A Pd-for-Ir substitution in D019 Ir$_3$Mo (1 out of 18) was studied in PET-OMat-S (machine-learned potential), where its ΔE$_{sub}$ equals 0.71 eV.
An Au-for-Cu substitution in Ca$_2$CuGa$_4$Pt$_3$ (P$\bar{4}$m2, No. 115) (1 out of 4) was studied in r2SCAN+D3(BJ)-ATM, where its ΔE$_{sub}$ equals -0.53 eV.